* calcium yttrium oxide CaY₂O₄ in Cmcm, no. 63, 600 K: r2SCAN meta-GGA cutoff frequency for 50% of the phonon heat transport 99 cm^-1, cutoff frequency for 90% of the phonon heat transport 276 cm^-1
* KAl₂(PO₄)₂(OH)·4H₂O in Pba2, no. 32: r2SCAN and r2SCAN+rVV10 high-frequency dielectric constant 2.43, ionic dielectric constant 3.56, refraction index 1.56, double refraction 0.010, R (below Eg) 0.047, electronic polarisability 19.0 Å³ per formula unit [expt.: refractive index 1.531 (minyulite, at 589 nm, least principal value)]
* strontium palladium oxide Sr₆Pd₅O₁₅ in C2, no. 5, O vacancy, 4c site (0.14, 0.85, 0.85): r2SCAN with HSE06 band edges ε(0/-1) − Ev 1.72 eV, Ec − ε(0/-1) 0.83 eV
* BiOF in R-3m, +1.5% shear strain between [1-100] and [0001]: HSE06+D3 (remark: doubtful) electron band mass 0.53 m₀